DFT results

1. LaPt4Zn [F-43m], Cu substituting for Pt, 1 in 16: r2SCAN density of states within about 0.4 eV of the Fermi level 0.359 states/eV per atom
2. SrCuCr2O8 [P-1]: r2SCAN volume 12.4 Å³ per atom